Simulation summary

Calculations on HfV2As in Cmcm with PET-MAD-S 1.6 (machine-learned potential) yield a volume of the conventional unit cell (16 atoms) of 252.2 Å³.
Calculations on C4H12F4O2S2Sn2 in P-1 with r2SCAN+D3(BJ) yield a volume of the conventional unit cell of 300.5 Å³, a number of formula units Z of 1 and a volume per atom of 11.56 Å³.